Computed values

Crystal  Symmetry  Functional  Conventional cell volume [Å³]  Number of atoms in the cell  Volume per atom [Å³]
BiPtS3  Pnma  r2SCAN+rVV10  412.4  20  20.62
BaMg15Cd8Te8Se16  P1  HSEsol  1391  48  28.97